{"compound": "Zr5Sb", "space_group": "Cmmm", "method": "DFT (r2SCAN)", "formation energy relative to the convex hull [meV atom⁻¹]": 90, "atomisation energy per atom [eV/atom]": 5.46, "density of states at the Fermi level [per eV per atom]": 1.13, "γ_bare [mJ/(mol K²)]": 16.02, "volumetric mass density [g/cm3]": 7.06, "SOC-corrected formation energy [eV/atom]": -0.294}
{"compound": "TaV2W2", "space_group": "R-3m", "method": "DFT (r2SCAN)", "formation energy relative to the convex hull [meV atom⁻¹]": 95, "atomisation energy per atom [eV/atom]": 6.69, "density of states at the Fermi level [per eV per atom]": 1.05, "γ_bare [mJ/(mol K²)]": 12.35, "volumetric mass density [g/cm3]": 14.12, "SOC-corrected formation energy [eV/atom]": -0.032}
{"compound": "Pd4AuSn", "space_group": "C2/m", "method": "DFT (r2SCAN)", "formation energy relative to the convex hull [meV atom⁻¹]": 42, "atomisation energy per atom [eV/atom]": 4.19, "density of states at the Fermi level [per eV per atom]": 0.38, "γ_bare [mJ/(mol K²)]": 5.34, "volumetric mass density [g/cm3]": 12.76, "SOC-corrected formation energy [eV/atom]": -0.339}
{"compound": "BaPdCuSb2", "space_group": "P4/nmm", "method": "DFT (r2SCAN)", "formation energy relative to the convex hull [meV atom⁻¹]": 10, "atomisation energy per atom [eV/atom]": 3.74, "density of states at the Fermi level [per eV per atom]": 0.38, "γ_bare [mJ/(mol K²)]": 4.50, "volumetric mass density [g/cm3]": 7.57, "SOC-corrected formation energy [eV/atom]": -0.713}
{"compound": "LaFe2Al2B", "space_group": "P4/mmm", "method": "DFT (r2SCAN)", "formation energy relative to the convex hull [meV atom⁻¹]": 111, "atomisation energy per atom [eV/atom]": 4.73, "density of states at the Fermi level [per eV per atom]": 0.37, "γ_bare [mJ/(mol K²)]": 5.22, "volumetric mass density [g/cm3]": 5.49}
{"compound": "BaPt2SnBi", "space_group": "P21/m", "method": "r²SCAN+rVV10", "formation energy relative to the convex hull [meV atom⁻¹]": 0.0, "atomisation energy per atom [eV/atom]": 4.89, "density of states at the Fermi level [per eV per atom]": 0.44, "γ_bare [mJ/(mol K²)]": 5.15, "volumetric mass density [g/cm3]": 11.41, "SOC-corrected formation energy [eV/atom]": -0.743}
{"compound": "SrCoZn3", "space_group": "Pm-3m", "method": "DFT (r2SCAN)", "formation energy relative to the convex hull [meV atom⁻¹]": 126, "atomisation energy per atom [eV/atom]": 2.26, "density of states at the Fermi level [per eV per atom]": 0.48, "γ_bare [mJ/(mol K²)]": 5.70, "volumetric mass density [g/cm3]": 5.72}
{"compound": "ZrPt2Al4", "space_group": "Pnma", "method": "DFT (r2SCAN)", "formation energy relative to the convex hull [meV atom⁻¹]": 32, "atomisation energy per atom [eV/atom]": 5.47, "density of states at the Fermi level [per eV per atom]": 0.40, "γ_bare [mJ/(mol K²)]": 6.65, "volumetric mass density [g/cm3]": 8.46, "SOC-corrected formation energy [eV/atom]": -0.982}
{"compound": "Ba2ZnGe", "space_group": "P21/m", "method": "DFT (r2SCAN)", "formation energy relative to the convex hull [meV atom⁻¹]": 72, "atomisation energy per atom [eV/atom]": 2.82, "density of states at the Fermi level [per eV per atom]": 0.21, "γ_bare [mJ/(mol K²)]": 2.04, "volumetric mass density [g/cm3]": 4.92}
{"compound": "Sr2Pt3CuGe4", "space_group": "P-4m2", "method": "DFT (r2SCAN)", "formation energy relative to the convex hull [meV atom⁻¹]": 6, "atomisation energy per atom [eV/atom]": 4.74, "density of states at the Fermi level [per eV per atom]": 0.41, "γ_bare [mJ/(mol K²)]": 9.7, "volumetric mass density [g/cm3]": 9.51, "SOC-corrected formation energy [eV/atom]": -0.726}
{"compound": "TaNiB", "space_group": "P21/m", "method": "DFT (r2SCAN)", "formation energy relative to the convex hull [meV atom⁻¹]": 20, "atomisation energy per atom [eV/atom]": 6.92, "density of states at the Fermi level [per eV per atom]": 0.30, "γ_bare [mJ/(mol K²)]": 2.16, "volumetric mass density [g/cm3]": 12.77, "SOC-corrected formation energy [eV/atom]": -0.650}
{"compound": "Ni2AsTe2", "space_group": "P63/mmc", "method": "r²SCAN+rVV10", "formation energy relative to the convex hull [meV atom⁻¹]": 10, "atomisation energy per atom [eV/atom]": 3.84, "density of states at the Fermi level [per eV per atom]": 0.58, "γ_bare [mJ/(mol K²)]": 6.80, "volumetric mass density [g/cm3]": 7.47, "SOC-corrected formation energy [eV/atom]": -0.262}
{"compound": "Cu3Al", "space_group": "Pm-3n", "method": "DFT (r2SCAN)", "formation energy relative to the convex hull [meV atom⁻¹]": 51, "atomisation energy per atom [eV/atom]": 3.97, "density of states at the Fermi level [per eV per atom]": 0.29, "γ_bare [mJ/(mol K²)]": 2.68, "volumetric mass density [g/cm3]": 7.39}
{"compound": "TlNiS", "space_group": "P21/c", "method": "r²SCAN+rVV10", "formation energy relative to the convex hull [meV atom⁻¹]": 52, "atomisation energy per atom [eV/atom]": 3.80, "density of states at the Fermi level [per eV per atom]": 0.05, "γ_bare [mJ/(mol K²)]": 0.36, "volumetric mass density [g/cm3]": 7.95, "SOC-corrected formation energy [eV/atom]": -0.316}
{"compound": "Ni5Sb", "space_group": "Cmmm", "method": "DFT (r2SCAN)", "formation energy relative to the convex hull [meV atom⁻¹]": 61, "atomisation energy per atom [eV/atom]": 4.33, "density of states at the Fermi level [per eV per atom]": 1.16, "γ_bare [mJ/(mol K²)]": 16.38, "volumetric mass density [g/cm3]": 9.67, "SOC-corrected formation energy [eV/atom]": -0.022}
{"compound": "Mg14BiSb", "space_group": "P-6m2", "method": "DFT (r2SCAN)", "formation energy relative to the convex hull [meV atom⁻¹]": 80, "atomisation energy per atom [eV/atom]": 1.85, "density of states at the Fermi level [per eV per atom]": 0.33, "γ_bare [mJ/(mol K²)]": 12.6, "volumetric mass density [g/cm3]": 3.03, "SOC-corrected formation energy [eV/atom]": -0.045}
{"compound": "Cu2RhBr6", "space_group": "C2/m", "method": "r²SCAN+U+rVV10", "formation energy relative to the convex hull [meV atom⁻¹]": 27, "density of states at the Fermi level [per eV per atom]": 0.51, "γ_bare [mJ/(mol K²)]": 10.71, "volumetric mass density [g/cm3]": 5.49}
{"compound": "TiZnGa", "space_group": "P-6m2", "method": "DFT (r2SCAN)", "formation energy relative to the convex hull [meV atom⁻¹]": 40, "atomisation energy per atom [eV/atom]": 3.38, "density of states at the Fermi level [per eV per atom]": 0.37, "γ_bare [mJ/(mol K²)]": 2.64, "volumetric mass density [g/cm3]": 6.73}
{"compound": "La2VPt3Ge4", "space_group": "P-4m2", "method": "DFT (r2SCAN)", "formation energy relative to the convex hull [meV atom⁻¹]": 12, "atomisation energy per atom [eV/atom]": 5.47, "density of states at the Fermi level [per eV per atom]": 0.27, "γ_bare [mJ/(mol K²)]": 6.5, "volumetric mass density [g/cm3]": 10.23, "SOC-corrected formation energy [eV/atom]": -0.948}
{"compound": "Rh2Te", "space_group": "Pnma", "method": "DFT (r2SCAN)", "formation energy relative to the convex hull [meV atom⁻¹]": 88, "atomisation energy per atom [eV/atom]": 4.56, "density of states at the Fermi level [per eV per atom]": 0.26, "γ_bare [mJ/(mol K²)]": 1.86, "volumetric mass density [g/cm3]": 10.96, "SOC-corrected formation energy [eV/atom]": -0.161}
{"compound": "La2YMg", "space_group": "P4/mmm", "method": "DFT (r2SCAN)", "formation energy relative to the convex hull [meV atom⁻¹]": 35, "atomisation energy per atom [eV/atom]": 3.46, "density of states at the Fermi level [per eV per atom]": 1.01, "γ_bare [mJ/(mol K²)]": 9.52, "volumetric mass density [g/cm3]": 4.76}
{"compound": "Ca7Sb3O2", "space_group": "I4/mmm", "method": "DFT (r2SCAN)", "formation energy relative to the convex hull [meV atom⁻¹]": 54, "atomisation energy per atom [eV/atom]": 4.17, "density of states at the Fermi level [per eV per atom]": 0.30, "γ_bare [mJ/(mol K²)]": 8.5, "volumetric mass density [g/cm3]": 3.88, "SOC-corrected formation energy [eV/atom]": -1.842}
{"compound": "Ca6Ag2Sn7", "space_group": "C2/m", "method": "DFT (r2SCAN)", "formation energy relative to the convex hull [meV atom⁻¹]": 25, "atomisation energy per atom [eV/atom]": 3.35, "density of states at the Fermi level [per eV per atom]": 0.27, "γ_bare [mJ/(mol K²)]": 9.6, "volumetric mass density [g/cm3]": 5.08, "SOC-corrected formation energy [eV/atom]": -0.613}
{"compound": "Mg2NiSn2", "space_group": "C2/m", "method": "DFT (r2SCAN)", "formation energy relative to the convex hull [meV atom⁻¹]": 44, "atomisation energy per atom [eV/atom]": 3.12, "density of states at the Fermi level [per eV per atom]": 0.31, "γ_bare [mJ/(mol K²)]": 3.70, "volumetric mass density [g/cm3]": 5.55, "SOC-corrected formation energy [eV/atom]": -0.198}
{"compound": "Ca4AgAl", "space_group": "P4/mmm", "method": "DFT (r2SCAN)", "formation energy relative to the convex hull [meV atom⁻¹]": 52, "atomisation energy per atom [eV/atom]": 2.64, "density of states at the Fermi level [per eV per atom]": 0.86, "γ_bare [mJ/(mol K²)]": 12.18, "volumetric mass density [g/cm3]": 2.63}
{"compound": "CaZn3Al2", "space_group": "Cmcm", "method": "DFT (r2SCAN)", "formation energy relative to the convex hull [meV atom⁻¹]": 78, "atomisation energy per atom [eV/atom]": 2.50, "density of states at the Fermi level [per eV per atom]": 0.22, "γ_bare [mJ/(mol K²)]": 3.06, "volumetric mass density [g/cm3]": 4.35}
{"compound": "Ta5AuS", "space_group": "F-43m", "method": "DFT (r2SCAN)", "formation energy relative to the convex hull [meV atom⁻¹]": 0.0, "atomisation energy per atom [eV/atom]": 6.98, "density of states at the Fermi level [per eV per atom]": 0.50, "γ_bare [mJ/(mol K²)]": 8.26, "volumetric mass density [g/cm3]": 15.24, "SOC-corrected formation energy [eV/atom]": -0.410}
{"compound": "GdIrIn", "space_group": "P-62m", "method": "DFT (r2SCAN)", "formation energy relative to the convex hull [meV atom⁻¹]": 0.0, "atomisation energy per atom [eV/atom]": 5.28, "density of states at the Fermi level [per eV per atom]": 0.65, "γ_bare [mJ/(mol K²)]": 4.62, "volumetric mass density [g/cm3]": 11.93, "SOC-corrected formation energy [eV/atom]": -0.752}
{"compound": "Ta4Nb5W2", "space_group": "P-1", "method": "DFT (r2SCAN)", "formation energy relative to the convex hull [meV atom⁻¹]": 26, "atomisation energy per atom [eV/atom]": 7.28, "density of states at the Fermi level [per eV per atom]": 1.09, "γ_bare [mJ/(mol K²)]": 28.4, "volumetric mass density [g/cm3]": 13.38, "SOC-corrected formation energy [eV/atom]": -0.015}
{"compound": "V5Rh6Si", "space_group": "Immm", "method": "DFT (r2SCAN)", "formation energy relative to the convex hull [meV atom⁻¹]": 0.0, "atomisation energy per atom [eV/atom]": 5.62, "density of states at the Fermi level [per eV per atom]": 0.36, "γ_bare [mJ/(mol K²)]": 10.2, "volumetric mass density [g/cm3]": 9.30}
{"compound": "Pd13Sb2", "space_group": "P-1", "method": "DFT (r2SCAN)", "formation energy relative to the convex hull [meV atom⁻¹]": 20, "atomisation energy per atom [eV/atom]": 4.13, "density of states at the Fermi level [per eV per atom]": 0.59, "γ_bare [mJ/(mol K²)]": 20.8, "volumetric mass density [g/cm3]": 11.53, "SOC-corrected formation energy [eV/atom]": -0.232}
{"compound": "SrZn3", "space_group": "Cmcm", "method": "DFT (r2SCAN)", "formation energy relative to the convex hull [meV atom⁻¹]": 18, "atomisation energy per atom [eV/atom]": 1.79, "density of states at the Fermi level [per eV per atom]": 0.41, "γ_bare [mJ/(mol K²)]": 3.84, "volumetric mass density [g/cm3]": 5.43}